Calculated properties

[DFT-r2SCAN] Cu3Au-type VPt₃: magnetic moment = 1.38 μB per formula unit
[DFT-r2SCAN] Ta₂WS₆ in C2/m, #12: total spin moment = 0.00 μB per formula unit
[DFT-r2SCAN] PmAl₃ in P6₃/mmc, #194 (remark: 4f moments left out): total spin moment per formula unit = 0.00 μB
[DFT-r2SCAN] La2MgAl2 in Cmmm: total spin moment per formula unit = 0.31 μB
[r²SCAN0] Gd2In2Se5S in Cm (remark: another spin order may be lower): total magnetic moment = 14.0 μB per formula unit
[DFT-r2SCAN] Ac5Zr2O12 in C2/m: net moment = 1.00 μB per formula unit
[r²SCAN+rVV10] C₂₀H₅₆Br in C2, #5: total magnetic moment = 0.00 μB/formula unit
[DFT-r2SCAN] CsCu6O8 in Immm (remark: the magnetic order is undecided): net moment = 0.00 μB per formula unit
[revTPSS] Ca₄MgNi in F4̄3m, #216: net moment per formula unit = 0.00 μB
[r²SCAN+rVV10] CsSr₇Ni₁₂ in P3m1, #156 (remark: the magnetic order is undecided): total magnetic moment = 2.91 μB per formula unit
[DFT-r2SCAN] Li₅Mn₂Ni₅O₁₂ in C2, #5 (remark: another spin order may be lower): total magnetic moment = 15.00 μB per formula unit
[DFT-PBE] MnRuOs in Amm2, #38: net magnetic moment = 0.00 μB per formula unit